DFT results

- hexagonal SrO (#194): PBEsol Voigt–Reuss–Hill shear modulus 25.85 GPa, aggregate Young's modulus Y (VRH) 69.63 GPa, stiffness matrix element C11 99.26 GPa, stiffness matrix element C12 79.78 GPa, stiffness matrix element C13 40.41 GPa; vs experiment: SrO (Fm-3m): shear modulus 58.1 GPa (298 K); SrO (cubic, Fm-3m): Young's modulus 143 GPa (293 K, polycrystal average from single-crystal data)